Simulation summary

## V2O3F in Amm2
r2SCAN+U results
convex hull distance ΔE_hull: 3 meV per atom
ρ_calc: 4.44 g/cm3
measured: V2O3F (rutile, P42/mnm): density = 4.57 g/cm³ (X-ray density, X-ray cell)

## monoclinic Bi2SnS4 in #12
r2SCAN + SOC results
spin-splitting energy ΔE (VB): 0.00 meV
valence-band spin-splitting constant: 0.00 eV Å
spin-splitting energy ΔE (CB): 0.00 meV
conduction band spin splitting parameter αc: 0.00 eV Å

## amorphous Al40Ta37Zr18Si5 oxide
r2SCAN+rVV10 results
remark: a learned potential made the glass
optical dielectric constant: 3.73
zero-frequency dielectric constant: 13.5

## tetragonal Ti5Zn2Ga in #139
DFT (r2SCAN) results
bulk elastic modulus: 115 GPa

## trigonal WMoSe4 in #164
r2SCAN + SOC results
remark: The undoped crystal's own electrons and holes change the coefficient by 10 μV/K or more up to 10¹⁸ per cm³ at 900 K, and the second set's often at heavier doping and lower temperature too. Those values hang on the gap, and on giving electrons and holes the same relaxation time. r2SCAN usually makes a gap too narrow. HSE06 gives these bands a gap of 1.31 eV
Seebeck coefficient along a at zero doping and T = 600 K: -41 μV K⁻¹
Seebeck coefficient along a at zero doping and T = 900 K: 12 μV K⁻¹

## Y6P3Se2S in C2/m
DFT (r2SCAN) results
interband part of Im ε(ω) at a photon energy of 3 eV: 5.0
interband part of Im ε(ω) at a photon energy of 5 eV: 7.6

## rhombohedral Mg2Rh3P in #166
DFT (r2SCAN) results
11 component of the elastic stiffness tensor in Voigt notation: 268 GPa
12 component of the elastic stiffness tensor in Voigt notation: 96.9 GPa
13 component of the elastic stiffness tensor in Voigt notation: 113 GPa
33 component of the elastic stiffness tensor in Voigt notation: 295 GPa
44 component of the elastic stiffness tensor in Voigt notation: 56.5 GPa
14 component of the elastic stiffness tensor in Voigt notation: 11.0 GPa

## rhombohedral Co3Sn2 in #166
DFT (r2SCAN) results
ρλ product along the least favorable axis: 18.4 ×10⁻¹⁶ Ω m²
degree of transport spin polarisation: 76 %

## β-silicon nitride in #176, C_i
r2SCAN with HSE06 band edges results
unpaired-spin count for q = -2: 0.00

## orthorhombic BaCuScSe3 in #63
DFT (r2SCAN) results
convex hull distance ΔE_hull: 0.0 meV per atom
cohesive energy: 4.66 eV/atom
ρ_calc: 5.53 g/cm3

## monoclinic Ca2LaAu2 in #11
DFT (r2SCAN) results
theoretical band gap with SOC: 0.00 eV

## Cu3NbS4(100) [P-43m]/Ge(100) [Fd-3m] stack, fit 2
r2SCAN+rVV10 results
shortest nearest-neighbor distance across the interface: 2.41 Å

## hexagonal Y3Rh3In2 in #193, Sn_In, 1 in 8
r2SCAN+D3(BJ) results
density of states N(E) averaged over approximately EF ± 0.4 eV: 0.609 states/eV per atom

## triclinic C4H10BaN8O6 in #2
r2SCAN+rVV10 results
modulus of rigidity: 9.8 GPa
Young modulus: 26.1 GPa
negative ratio of transverse to axial strain: 0.33
ρ_calc: 2.36 g/cm3
bulk modulus: 21.1 GPa
A^U: 7.0

## ScSnO2 in R-3m
DFT (r2SCAN) results
principal EFG component Vzz at the Sc site: 3.50 ×10²¹ V/m²
Sc-site field-gradient asymmetry parameter: 0.00
absolute value of eQV_zz/h at the scandium nucleus: 18.6 MHz
highest nuclear quadrupole resonance frequency of scandium: 3.99 MHz
principal EFG component Vzz at the Sn site: 13.7 ×10²¹ V/m²
Sn-site field-gradient asymmetry parameter: 0.00

## cubic Cs2NaAgF6 in #225
DFT (r2SCAN) results
m*_DOS (electrons): 4.4 m_e
effective density of states for electrons at room temperature: 2.3e+20 cm⁻³
ΔE to next CB (same spin): 0.08 eV
hole effective mass: 11 m_e
valence-band density-of-states effective mass: 10 m_e
Nv at room temperature: 8.4e+20 cm⁻³

## TaNbC2 in R-3m
DFT (r2SCAN) results
ρλ product along the least favorable axis: 9.01 ×10⁻¹⁶ Ω m²

## orthorhombic Sr3GeI8 in #21
r2SCAN+rVV10 results
principal EFG component Vzz at the Ge site: -0.76 ×10²¹ V/m²
Ge-site field-gradient asymmetry parameter: 0.53
absolute value of eQV_zz/h at the germanium nucleus: 3.61 MHz
highest nuclear quadrupole resonance frequency of germanium: 0.588 MHz

## Sc3SiB5 in P-62m
r2SCAN+rVV10 results
theoretical bandgap energy: 0.00 eV

## monoclinic Sr2Mg(BO3)2 in #12, at 300 K
DFT (r2SCAN) results
a-axis κph within one 100 nm crystallite: 3.8 W m-1 K-1
κL ∥ b (within one 100 nm grain): 3.9 W m-1 K-1
lattice contribution to the thermal conductivity along c within one grain of size 100 nm: 2.8 W m-1 K-1

## (001)-oriented orthorhombic Nb2B3 surface in #63, 9.3 Å film
HSE12s results
work function φ: 4.12 eV

## monoclinic Sr3CaCl4Br4 in #8
optB88-vdW results
E_form: -2.63 eV/atom

## LaZn3In in Cmme
DFT (r2SCAN) results
interband part of Im ε(ω) at a photon energy of 3 eV: 13
interband part of Im ε(ω) at a photon energy of 5 eV: 7.7

## CePd5Ag2 in I4/mmm
r2SCAN+rVV10 results
modulus of rigidity: 50 GPa
Young modulus: 134 GPa